monoclinic copper germanium sulphide, H at an interstitial site (Hᵢ) by r2SCAN with HSE06 band edges -> trap level Et − Ev (−1/+1) 0.79 eV, trap depth Ec − Et (−1/+1) 0.41 eV